Calculated properties

With SevenNet-0 (machine-learned potential), we obtain for Cs2F6Si in Fm-3m a cell volume V (Z = 4) of 744.0 Å³ and a volume per atom of 20.67 Å³. Calculations on wittichenite (BiCu3S3) with rVV10 yield a cell volume V (28 atoms) of 554.4 Å³. Calculations on ScCo2 in P63/mmc with r2SCAN yield a unit-cell volume (12 atoms) of 165.3 Å³. Calculations on InGaN2 in P3m1 with PET-OMAD-S (machine-learned potential) yield a cell volume V of 53.74 Å³ and a number of formula units Z of 1.